amorphous Ta94Te6 oxide
functional: r2SCAN+rVV10
remark: a learned potential made the glass
dens.: 7.326 g/cc
Young's modulus E: 83.235 GPa
cation coordination number (mean): 5.476
average nearest-neighbor bond length: 1.950 angstrom
ΔEf: -2.921 eV per atom

Ag2SiS3 (space group C2/c)
functional: DFT (LDA)
calculated energy gap: 0.6 eV

Y3Sc3C2 (space group C2)
functional: r2SCAN+SOC
heat of formation: -0.3 eV per atom

tetragonal BiSrCs (space group P4/nmm)
functional: DFT-HSE06
calculated energy gap: 1.4 eV

orthorhombic Sn2K2CsBr7 (space group Imm2)
functional: r2SCAN+rVV10
hole effective mass along the a axis: 0.22 m₀
c-axis hole effective mass: 0.94 m₀

orthorhombic C6H4Cl2N2NiS (space group Pmma)
functional: r2SCAN+rVV10 and HSE06
wavenumber of the most intense infrared band: 218 cm-1
maximum IR mode intensity: 199 km/mol
total intensity of the IR-active modes: 1028 km/mol
largest ωLO among the polar modes: 3228 cm-1

SrCaInTaO6 (space group Pc)
functional: DFT-r2SCAN
bulk modulus B: 162 GPa

tetragonal aluminum monoxycarbide (Al2CO) (space group P-4m2)
functional: DFT-HSE06
calculated direct band gap: 2.341 eV